DFT results

HSE03 predicts that O$_{4}$PbS in Pmn2$_{1}$, no. 31 has a theoretical smallest direct gap of 5.378 eV.
PBEsol gives BaCaTi₂O₆ in Fm3̄m, No. 225 (+1.5% equibiaxial strain in (111), other strain components zero) a theoretical smallest direct gap of 1.725 eV.
r2SCAN+rVV10 predicts that Cl$_{2}$Mg in I$\bar{4}$2d, no. 122 has a formation energy of -2.10 eV/atom. In the lab, Cl2Mg (R-3m) shows a formation enthalpy of -641.83 kJ/mol (298 K).
PBEsol predicts that AlN$_{4}$Sc$_{3}$ in R$\bar{3}$m, no. 166 has a density of 4.317 g/cm³, a mean distance to the nearest neighbour of 2.176 Å, a lattice constant a of 3.100 Å, a lattice constant c of 30.21 Å and a mean distance from the Al site to its 6 nearest neighbours of 2.113 Å.
PET-OMAD, anharmonic (SCPH) (on a structure that the potential relaxed and DFT didn't) gives AgCaBr3 in P-6c2 (temperature: 300) a lowest static frequency in the superlattice at 300 K by SCPH in a learned potential of -7 cm⁻¹, a static frequency of the softest mode that doubles the cell at 300 K by SCPH in a learned potential of -7 cm⁻¹, an anharmonicity σ at 300 K by SCPH in a learned potential of 0.44 and a vibrational free energy at 300 K by SCPH in a learned potential of -70.1 meV per atom.
PBE+D3(BJ) gives a sheet of Bi2Te2Se in R-3m (1 layer) a formation energy of -0.22 eV/atom.
PBE+U predicts that AcFeO3 in Pnma has a net magnetic moment of 0.00 μB/atom.
r2SCAN+rVV10 predicts that InO$_{5}$PTi in Pna2$_{1}$, no. 33 has a density of 4.19 g/cm³, an energy above competing phases of 38 meV/atom and a cohesive energy of 5.72 eV/atom.
PBE predicts that FeSSe in P2/m, no. 10 (1 + 1 superlattice) has a formation energy of -0.40 eV/atom.
r2SCAN gives Al$_{5}$B$_{20}$Sc$_{2}$Y$_{3}$ in Cmmm, no. 65 an energy above competing phases of 14 meV/atom and a states at Fermi level of 0.12 per eV per atom.
rev-vdW-DF2 gives a nanosheet of Ge$_{2}$SbScSe$_{5}$ (two layers, parallel, Se over Se) a binding energy of the two layers of 0.203 J/m².
HSE06 gives AlGaN$_{2}$ in P3m1, no. 156 (P3m1 order with 12% unlike pairs) (remark: doubtful: it includes the strain energy of another functional's geometry) an energy relative to the P3m1 order with 25% unlike pairs of -0.636 meV/atom.
r2SCAN gives U3Mn2FeGe3 in Imm2 a density of 10.34 g/cm³, an energy above competing phases of 67 meV/atom, a cohesive energy of 4.63 eV/atom and a states at Fermi level of 0.81 per eV per atom.
PBE gives Ca2YNbO6 in P21/c a net magnetic moment of 0.00 μB/atom.
HSE06 predicts that F$_{6}$RbTa in R$\bar{3}$, no. 148 has a theoretical band gap of 8.64 eV.
rev-vdW-DF2 gives AgScSe$_{2}$ in P$\bar{3}$m1, no. 164 (-0.75% biaxial strain in the (0001) plane) a hole mass (harmonic mean over directions) of 0.262 m_e, an energy relative to the unstrained cell of 0.866 meV/atom and a mean in-plane stress, positive in tension of -0.853 GPa.
r2SCAN gives KLaTiReO6 in C2/m a net magnetic moment of 0.00 μB/atom.
r2SCAN+rVV10 gives vacancy-ordered double perovskite Br$_{6}$PtRb$_{2}$ a density of 5.07 g/cm³, an energy above competing phases of -129 meV/atom and a cohesive energy of 3.04 eV/atom.
PBEsol with the coupling to phonons predicts that GeHTh in Cmcm, no. 63 has a Sommerfeld coefficient γ of 5.27 mJ/(mol K²).
r2SCAN predicts that CuSi$_{2}$Zr in P4/nmm, no. 129 has a density of 5.66 g/cm³, an energy above competing phases of 23 meV/atom, a cohesive energy of 5.27 eV/atom and a states at Fermi level of 0.36 per eV per atom.
PBEsol gives CuIr$_{3}$LiZn in P$\bar{6}$, no. 174 a resistivity at 300 K of a square wire 8 nm wide of 23.2 μΩ cm.
r2SCAN gives In$_{3}$Sn$_{2}$Sr in Cmmm, no. 65 a formation energy of -0.22 eV/atom.
PBEsol+DMFT at 600 K gives CrS$_{3}$Sb in Pnma, no. 62 (double counting: following, kelvin: 600) a magnetic ions' share of the states at the poorer edge of the gap by DMFT, taken as 0 if there is no gap or a wide band sets it of 47 %.
r2SCAN+U gives MnMoO4 in F-43m a density of 2.16 g/cm³ and an energy above competing phases of 83 meV/atom. As measured, MnMoO4 (monoclinic, C2/m) has a density of 4.05 g/cm³ (298 K).
r2SCAN gives GdIrSn in P-62m a largest atomic moment of 7.10 μB, a magnetisation of 1.32 T, a size of the spin polarisation at Fermi level of 1 % and a lead of parallel spins over the best other order of 4 meV per magnetic atom.
r2SCAN predicts that IrNaO$_{3}$ in Pmma, no. 51 (no spin) has a theoretical band gap of 0.00 eV.
PET-OMAD-S (machine-learned potential) gives ScAlN2 in P4/mmm a bulk modulus of 207 GPa.
PBEsol gives CuIr in P$\bar{6}$m2, no. 187 a bulk modulus of 268 GPa.
r2SCAN predicts that BBe$_{9}$NO$_{9}$ in Cm, no. 8 has a density of 3.05 g/cm³, an energy above competing phases of 93 meV/atom and a cohesive energy of 6.26 eV/atom.
r2SCAN predicts that RbZnSb2 in P21/c has a formation energy of -0.32 eV/atom.
r2SCAN+rVV10 gives Ca2SbI in R-3m a net magnetic moment of 0.00 μB/atom.
r2SCAN predicts that rocksalt SSc in Fm$\bar{3}$m, no. 225 has an elastic Debye temperature of 514.0 K.